Simulation summary

KNa2Te (R3m) by r²SCAN+rVV10 → volume 38 A^3/atom
V3Zn4 (P63/m) by r2SCAN meta-GGA → volume 14 A^3/atom
trigonal MgZn$_{5}$Se$_{2}$Te$_{4}$ (P3m1) by PET-OMat-S (machine-learned potential) → volume 28 A^3/atom
tetragonal intermetallic Zr$_{2}$Al (I4/mcm), +3% uniaxial strain along [100] by MACE-MPA-0 (machine-learned potential) → volume 21 A^3/atom